First-principles data

compound & space group & functional & result \\
\hline
monoclinic AgAuGa₂Se₄ & C2, no. 5 & DFT-PBEsol & volume of the unit cell 391.1 Å³; number of atoms in the cell 16; volume per atom 24.44 Å³ \\
rhombohedral YIn₃N₄ & R-3m, no. 166 & DFT-PBEsol & unit cell volume (hexagonal axes, Z = 3) 311.8 Å³; volume per atom 12.99 Å³ \\
tetragonal ZnAl₂SiP₄ & P-42m, no. 111 & r2SCAN+rVV10 & unit cell volume 156.7 Å³; number of formula units Z 1 \\
tetragonal Ru₂GaP & P4/mmm, no. 123 & rev-vdW-DF2 & unit cell volume (Z = 1) 52.15 Å³ \\
Lu3Be2Si3 & Cmcm & DFT-r2SCAN & cell volume (Z = 4) 537.3 Å³ \\
monoclinic Cu₂ZnSnS₄ & C2, no. 5 & DFT (LDA) & cell volume V (16 atoms) 306.7 Å³ \\
orthorhombic ZnFeRhO₄ & Imma, no. 74 & r2SCAN+U & unit-cell volume (Z = 4) 304.1 Å³ \\
trigonal Mn₂Rh₃Sb & P-3m1, no. 164 & vdW-DF-C09 & unit cell volume 88.64 Å³; number of formula units Z 1; volume per atom 14.77 Å³ \\
tetragonal MgFeNi₂C & P4/mmm, no. 123 & DFT-r2SCAN & cell volume 55.40 Å³; number of atoms in the cell 5 \\
orthorhombic Si₄C₃Ge & Amm2, no. 38 & DFT-PBEsol & conventional cell volume 200.2 Å³; number of atoms in the cell 16 \\
orthorhombic Rb₂Au₂Se₃S & Amm2, no. 38 & DFT-r2SCAN & volume of the conventional unit cell 467.4 Å³; number of formula units Z 2; volume per atom 29.21 Å³ \\
tetragonal BaRhGeSi₂ & I4mm, no. 107 & DFT-HSE06 & conventional cell volume 197.0 Å³; number of atoms in the cell 10 \\
tetragonal GdAsO₄ & I4₁/amd, no. 141 & DFT-HSE06 & unit cell volume (24 atoms) 326.4 Å³ \\
orthorhombic Pt₅Sn & Cmmm, no. 65 & DFT-r2SCAN & unit cell volume 191.4 Å³; number of formula units Z 2 \\
tetragonal Ta₅As₄ & I4/m, no. 87 & DFT-r2SCAN & cell volume 333.4 Å³; number of atoms in the cell 18 \\
NbVNi6 & P-6m2 & mBEEF & cell volume V 90.82 Å³; number of atoms in the cell 8; volume per atom 11.35 Å³ \\
orthorhombic Mg₃In₂Si₃O₁₂ & Pnma, no. 62 & DFT-PBEsol & cell volume (80 atoms) 924.8 Å³; volume per atom 11.56 Å³ \\
monoclinic GeI₄ & C2/c, no. 15 & PET-MAD-S 1.6+D3(BJ) (machine-learned potential) & unit-cell volume 835.9 Å³; number of formula units Z 4 \\
monoclinic MnZn₅ & Cm, no. 8 & DFT-r2SCAN & cell volume (Z = 2) 169.2 Å³; volume per atom 14.10 Å³ \\
orthorhombic HfO₂ & Pbcn, no. 60 & r2SCAN+rVV10 & unit cell volume (Z = 4) 145.8 Å³ \\
orthorhombic Ba₂Ru₄Ge₂AsP & Amm2, no. 38 & DFT-PBEsol & unit cell volume 399.5 Å³; number of atoms in the cell 20; volume per atom 19.98 Å³ \\
delafossite AgFeO₂ & R-3m, no. 166 & r2SCAN+U+rVV10 & unit cell volume (hexagonal axes) 148.1 Å³; number of formula units Z 3 \\
tetragonal LaTiO₂Te & P4/mmm, no. 123 & DFT-PBE & unit cell volume (5 atoms) 94.68 Å³ \\
tetragonal LiZrPdGa & I-4m2, no. 119 & DFT-r2SCAN & cell volume V (Z = 2) 125.1 Å³ \\